Computed values

With r²SCAN, we obtain for Co3Pt (space group C2/m) an average interband contribution to Im(ε) in the 800–2500 nm range of 50.

Calculations on rhombohedral BaNiRhSr (space group #160) with r2SCAN+rVV10 yield an average interband contribution to Im(ε) in the 800–2500 nm range of 20.

With r²SCAN, we obtain for hexagonal BMgPt2 (space group #180) an average interband contribution to Im(ε) in the 800–2500 nm range of 30.

Calculations on TmPtP (space group P-6m2) with r²SCAN yield an average interband contribution to Im(ε) in the 800–2500 nm range of 13.

Calculations on tetragonal Au2CuMn (space group #123) with r²SCAN yield an average interband contribution to Im(ε) in the 800–2500 nm range of 19.

Calculations on hexagonal CoSnU (space group #189) with r²SCAN yield an average interband contribution to Im(ε) in the 800–2500 nm range of 27.

Calculations on monoclinic BaP2Pt (space group #10) with r²SCAN yield an average interband contribution to Im(ε) in the 800–2500 nm range of 4.5.

With r²SCAN, we obtain for tetragonal IrTi2Zn (space group #123) an average interband contribution to Im(ε) in the 800–2500 nm range of 29.

With r²SCAN, we obtain for Pt2Mo-type MoNi2 an average interband contribution to Im(ε) in the 800–2500 nm range of 44.

Calculations on tetragonal LaMoN3 (space group #99) with r²SCAN yield an average interband contribution to Im(ε) in the 800–2500 nm range of 4.7.

With r²SCAN, we obtain for orthorhombic Pd4Sc3Sn4 (space group #71) an average interband contribution to Im(ε) in the 800–2500 nm range of 27.

With r²SCAN, we obtain for orthorhombic CuPtRhZr (space group #47) an average interband contribution to Im(ε) in the 800–2500 nm range of 16.

With r²SCAN, we obtain for orthorhombic Rh2W (space group #62) an average interband contribution to Im(ε) in the 800–2500 nm range of 57.